Simulation summary

Crystal; Space group; Theory; Result
Fr4Np3O17Si4; C2/m; r²SCAN+U; "main component Vzz of the EFG tensor at Si 2.17 ×10²¹ V/m²; η of the EFG at Si 0.36"
CaScMgPt2; I-4m2; r2SCAN meta-GGA; "main component Vzz of the EFG tensor at Ca 2.15 ×10²¹ V/m²; η of the EFG at Ca 0.00; magnitude of the Ca quadrupole coupling constant 2.12 MHz; highest zero-field quadrupole resonance frequency of the Ca nuclei 0.455 MHz; main component Vzz of the EFG tensor at Sc 1.49 ×10²¹ V/m²; η of the EFG at Sc 0.00"
AgMnP2S6; C2; r²SCAN+rVV10; "main component Vzz of the EFG tensor at P 1.09 ×10²¹ V/m²; η of the EFG at P 0.95"
Au2RhZn; P4/mmm; r2SCAN meta-GGA; "main component Vzz of the EFG tensor at Rh -2.73 ×10²¹ V/m²; η of the EFG at Rh 0.00; main component Vzz of the EFG tensor at Zn 2.61 ×10²¹ V/m²; η of the EFG at Zn 0.00; magnitude of the Zn quadrupole coupling constant 7.69 MHz; highest zero-field quadrupole resonance frequency of the Zn nuclei 2.31 MHz"
Nb2PdPt3; Pmm2; r2SCAN meta-GGA; "main component Vzz of the EFG tensor at Pd 3.78 ×10²¹ V/m²; η of the EFG at Pd 0.20; magnitude of the Pd quadrupole coupling constant 60.4 MHz; highest zero-field quadrupole resonance frequency of the Pd nuclei 18.0 MHz"
Cu2Lu2O2SSe; P4mm; r2SCAN meta-GGA; "main component Vzz of the EFG tensor at Cu 1.55 ×10²¹ V/m²; η of the EFG at Cu 0.31; magnitude of the Cu quadrupole coupling constant 8.23 MHz; highest zero-field quadrupole resonance frequency of the Cu nuclei 4.18 MHz; main component Vzz of the EFG tensor at O 1.08 ×10²¹ V/m²; η of the EFG at O 0.28"
CaGaInPt; Cmc21; r2SCAN meta-GGA; "main component Vzz of the EFG tensor at Ca 3.14 ×10²¹ V/m²; η of the EFG at Ca 0.86; magnitude of the Ca quadrupole coupling constant 3.10 MHz; highest zero-field quadrupole resonance frequency of the Ca nuclei 0.611 MHz; main component Vzz of the EFG tensor at In 7.46 ×10²¹ V/m²; η of the EFG at In 0.20"
Y2Ni6SiB; R-3m; r2SCAN meta-GGA; "main component Vzz of the EFG tensor at Y 1.00 ×10²¹ V/m²; η of the EFG at Y 0.00; main component Vzz of the EFG tensor at Ni -2.04 ×10²¹ V/m²; η of the EFG at Ni 0.87; magnitude of the Ni quadrupole coupling constant 7.99 MHz; highest zero-field quadrupole resonance frequency of the Ni nuclei 4.47 MHz"
Ti8Al4CO3; P-3m1; r2SCAN meta-GGA; "main component Vzz of the EFG tensor at C 0.43 ×10²¹ V/m²; η of the EFG at C 0.00"
KNbI3Cl3; R3m; r²SCAN+rVV10; "main component Vzz of the EFG tensor at K 0.21 ×10²¹ V/m²; η of the EFG at K 0.00; magnitude of the K quadrupole coupling constant 0.304 MHz; highest zero-field quadrupole resonance frequency of the K nuclei 0.152 MHz; main component Vzz of the EFG tensor at Nb 0.017 ×10²¹ V/m²; η of the EFG at Nb 0.00"
AsBrCd2; I-42d; r²SCAN+rVV10; "main component Vzz of the EFG tensor at Br 0.90 ×10²¹ V/m²; η of the EFG at Br 0.00; magnitude of the Br quadrupole coupling constant 6.74 MHz; highest zero-field quadrupole resonance frequency of the Br nuclei 3.37 MHz"
F6LiRh; R-3; r2SCAN meta-GGA; "main component Vzz of the EFG tensor at F 18.3 ×10²¹ V/m²; η of the EFG at F 0.46"
Co2In5Nb4; P2/m; r2SCAN meta-GGA; "main component Vzz of the EFG tensor at Co -4.99 ×10²¹ V/m²; η of the EFG at Co 0.99; magnitude of the Co quadrupole coupling constant 50.7 MHz; highest zero-field quadrupole resonance frequency of the Co nuclei 9.72 MHz"
YCuHfS4; Imma; r2SCAN meta-GGA; "main component Vzz of the EFG tensor at Hf -10.2 ×10²¹ V/m²; η of the EFG at Hf 0.36; magnitude of the Hf quadrupole coupling constant 831 MHz; highest zero-field quadrupole resonance frequency of the Hf nuclei 176 MHz"
Fe2NiRh9; P4/mmm; r2SCAN meta-GGA; "main component Vzz of the EFG tensor at Fe -0.62 ×10²¹ V/m²; η of the EFG at Fe 0.00; main component Vzz of the EFG tensor at Ni 0.38 ×10²¹ V/m²; η of the EFG at Ni 0.00; magnitude of the Ni quadrupole coupling constant 1.48 MHz; highest zero-field quadrupole resonance frequency of the Ni nuclei 0.738 MHz"
RhZnGe; I4/mmm; r2SCAN meta-GGA; "main component Vzz of the EFG tensor at Rh -3.90 ×10²¹ V/m²; η of the EFG at Rh 0.00; main component Vzz of the EFG tensor at Zn 0.36 ×10²¹ V/m²; η of the EFG at Zn 0.00; magnitude of the Zn quadrupole coupling constant 1.07 MHz; highest zero-field quadrupole resonance frequency of the Zn nuclei 0.321 MHz"